First-principles data

| formula | symmetry | case | functional | remark | result | measured |
|---|---|---|---|---|---|---|
| tetragonal InAsS4 | No. 82 | point defect S_{As} | HSE06 | - | transition level above valence band (+1/0) 1.40 eV; transition level below conduction band (+1/0) 1.53 eV; transition level above valence band (0/-1) 1.56 eV; transition level below conduction band (0/-1) 1.38 eV | - |
| tetragonal CuSiP2 | No. 122 | - | LDA | - | lowest optical phonon at the zone centre (negative if imaginary) 99.54 cm⁻¹ | - |
| trigonal CaScAu2Ga2 | No. 164 | under 4 GPa pressure | PET-OMAD-S (machine-learned potential) | - | volume 18.7 Å³/atom | - |
| Pd4AuTe8 | R-3m | - | r2SCAN+rVV10 | - | electrons per atom (filled shells, Te 5p) 4.2; band centre from the Fermi level (filled shells, Te 5p) -3.24 eV | - |
| rhombohedral CoMn4O8 | No. 166 | - | r2SCAN+U | - | bulk modulus 110 GPa | - |
| tetragonal Sc2SbTe | No. 123 | - | HSE06 | - | density of states within about 0.2 eV of the Fermi level 0.326 states/eV per atom; mean Fermi velocity 7.861 10⁵ m/s | - |
| tetragonal ZrSiO4 (zirconium silicate) | No. 141 | - | RPBE | of the electrons alone, at long wavelengths | refractive index 2.04; birefringence 0.0662 | refractive index 1.923 (zircon, at 589.3 nm, 293 K), size of the birefringence 0.055 (zircon, at 589 nm) |
| Hf5Si3 on Si(111) | - | - | r2SCAN | - | interface energy 1.06 J/m² | - |
| tetragonal Zr5Te4 | No. 87 | point defect Sc_{Zr} (12-fold site), 1 out of 15 | PBEsol | - | density of states within about 0.4 eV of the Fermi level 0.690 states/eV per atom | - |
| rhombohedral SrCaLa2In4 | No. 166 | - | r2SCAN | - | resistivity times mean free path along worst axis 17.5 ×10⁻¹⁶ Ω m² | - |
| trigonal TiTa3Ga2C2 | No. 156 | - | r2SCAN | - | volume 14.0 Å³/atom | - |
| tetragonal MgTiIrIn | No. 99 | 193Ir Mössbauer effect | r2SCAN | - | isomer shift against Ir metal (Ir) 1.03 mm/s | - |